## YMn2Zn [R3m]
PBEsol+DMFT results
Sommerfeld coefficient γ: 13.024 mJ/(mol K²)

## MnAu2 [I4/mmm, #139]
r²SCAN results
vibrational entropy at 50 K: 23.1 J/(mol K)
vibrational entropy at 100 K: 56.4 J/(mol K)
vibrational entropy at 200 K: 101.4 J/(mol K)
vibrational entropy at 298 K: 130.2 J/(mol K)
vibrational entropy at 600 K: 181.5 J/(mol K)
vibrational entropy at 1000 K: 219.6 J/(mol K)

## Ti2NiSb [P21/m, #11]
r²SCAN results
E above hull: 117 meV atom⁻¹
cohesive energy (E_coh): 4.58 eV atom⁻¹
total density of states (TDOS) at EF: 0.84 per eV per atom
γ_band: 7.92 mJ/(mol K²)
mass density: 6.75 g/cm^3
formation energy E_f calculated with spin–orbit coupling (SOC): -0.435 eV atom⁻¹

## Ti3PSe3 [I4132, #214]
r²SCAN results
E above hull: 19 meV atom⁻¹
cohesive energy (E_coh): 4.90 eV atom⁻¹
total density of states (TDOS) at EF: 0.27 per eV per atom
γ_band: 4.41 mJ/(mol K²)
mass density: 5.17 g/cm^3

## Au3Bi2Sb [Cmcm, #63]
r2SCAN+rVV10 results
E above hull: 19 meV atom⁻¹
cohesive energy (E_coh): 3.22 eV atom⁻¹
total density of states (TDOS) at EF: 0.43 per eV per atom
γ_band: 6.06 mJ/(mol K²)
mass density: 12.76 g/cm^3
formation energy E_f calculated with spin–orbit coupling (SOC): 0.022 eV atom⁻¹

## FePt15Zn4 [P4/mmm, #123]
r²SCAN results
E above hull: 0.0 meV atom⁻¹
cohesive energy (E_coh): 5.14 eV atom⁻¹
total density of states (TDOS) at EF: 0.81 per eV per atom
γ_band: 38.4 mJ/(mol K²)
mass density: 18.26 g/cm^3
formation energy E_f calculated with spin–orbit coupling (SOC): -0.332 eV atom⁻¹

## Pd3AuAl4 [R3, #146]
r²SCAN results
E above hull: 0.0 meV atom⁻¹
cohesive energy (E_coh): 4.56 eV atom⁻¹
total density of states (TDOS) at EF: 0.19 per eV per atom
γ_band: 3.52 mJ/(mol K²)
mass density: 8.76 g/cm^3
formation energy E_f calculated with spin–orbit coupling (SOC): -0.808 eV atom⁻¹

## PtHfIrO6 [Pmn21, #31]
PET-OMat, harmonic, at constant volume, on a structure that the potential relaxed and DFT didn't results
MLIP harmonic CV(298 K): 166.5 J/(mol K)